Computed values

Calculations on C on N's site in amorphous Si3N4 with HSE06 (remark: this method missed its lab check in oxides; a learned potential made the glass) yield a standard deviation over sites of the vertical level above valence band (charge 0 to -1) of 0.51 eV and a standard deviation over sites of the vertical level above valence band (charge -1 to 0) of 0.28 eV. With HSE06, we obtain for a Si_{O} center in melt-quenched amorphous HfO (atomic ratio Hf:O = 33.3:66.7) (remark: this method missed its lab check; a learned potential made the glass) a standard deviation over sites of the vertical level above valence band (charge -2 to -1) of 0.58 eV.